According to DFT-r2SCAN, Ca<sub>2</sub>NiC<sub>4</sub> in Ibam has an electron density of states mass of 1.9 m_e, an effective density of conduction states at 300 K of 6.3e+19 per cm³, a distance to the next conduction band of 0.00 eV, a hole mass of 0.78 m_e, a hole density of states mass of 3.8 m_e and an effective density of valence states at 300 K of 1.8e+20 per cm³.
At the DFT-r2SCAN level, Ti5TaSiC3 in P3m1 shows a computed band gap of 0.0 eV.
At the DFT-r2SCAN level, Y3TaN4 in Cmmm shows a volume of 13 Å³ per atom.
At the r²SCAN+rVV10 level, BaCaTe2 in R-3m (at 300 K) shows a frequency below which heat is carried (50%) of 48 cm-1 and a frequency below which heat is carried (90%) of 90 cm-1.
At the DFT-r2SCAN level, ScCoIrB2 in I-4m2 shows an electrons per atom (filled shells, Sc 3d) of 1.8, a band centre from the Fermi level (filled shells, Sc 3d) of -2.86 eV, an electrons per atom (filled shells, Co 3d) of 7.9, a band centre from the Fermi level (filled shells, Co 3d) of -1.82 eV, an electrons per atom (filled shells, Ir 5d) of 7.8 and a band centre from the Fermi level (filled shells, Ir 5d) of -4.06 eV.
According to r²SCAN, from the optical spectrum, Li<sub>2</sub>PtAl<sub>3</sub>O<sub>6</sub> in R-3m has a plasma energy of the free electrons of 3.05 eV.
According to DFT-r2SCAN, DyRh2Ge2 in I4/mmm has a bulk modulus of 148 GPa.
At the r²SCAN+U level, LiFeGe2O6 in C2/c shows a mean Bader basin volume (Li) of 3.3 Å³, a mean Bader basin volume (Fe) of 7.6 Å³, a mean Bader basin volume (Ge) of 7.7 Å³ and a mean Bader basin volume (O) of 13.8 Å³.
According to DFT-r2SCAN, LuBi2O4I in P4/mmm has an electron Frohlich coupling of 1.21, an electron polaron binding of 50 meV, an electron polaron mass of 0.29 m_e and a mean longitudinal polar phonon of 41 meV.
At the r²SCAN+rVV10 level, ScGaTe3 in Pnma shows a distance to the next valence band of 0.00 eV.
According to DFT-r2SCAN, Y2Ni17 in R-3m has a plasma frequency of 3.22 eV, a rms Fermi velocity of 2.17 ×10⁵ m/s, a resistivity times mean free path of 14.4 ×10⁻¹⁶ Ω m², a lowest plasma frequency of 3.19 eV, a highest plasma frequency of 3.29 eV and a resistivity times mean free path along best axis of 13.3 ×10⁻¹⁶ Ω m².
At the r²SCAN+rVV10 level, NiPtS<sub>2</sub>Cl<sub>2</sub> in P-3m1 (remark: the magnetic order is undecided) shows a largest atomic moment of 1.59 μB, a magnetisation of 0.20 T and a lead of parallel spins over the best other order of 0.0 meV per magnetic atom.
At the r²SCAN with HSE06 band edges level, H in an interstitial position (H<sub>i</sub>) in BaSr<sub>4</sub>Au<sub>2</sub>O<sub>8</sub> in I4/mmm shows a zero phonon line (hole capture at charge 0) of 2.10 eV, a relaxation energy (hole capture at charge 0) of 1.03 eV, a mean phonon energy (hole capture at charge 0) of 61 meV, a lower bound on the Huang Rhys factor (hole capture at charge 0) of 17.0, a classical barrier to nonradiative capture (hole capture at charge 0) of 0.28 eV and an emission peak if radiative (hole capture at charge 0) of 1.07 eV.
According to DFT-r2SCAN, Hf<sub>2</sub>SnVO<sub>8</sub> in Cmm2 has a lowest optical phonon at the zone centre (negative if imaginary) of 85.23 cm⁻¹.
At the MACE-MPA-0 (machine-learned potential) level, ZnNi<sub>2</sub>V<sub>2</sub>O<sub>8</sub> in Cmce shows a volume of 11 Å³ per atom.
At the DFT-HSE06 level, BaMgCoF<sub>6</sub> in C2/c shows a sizes of the largest moments within atomic spheres (Co) of 2.65 μB.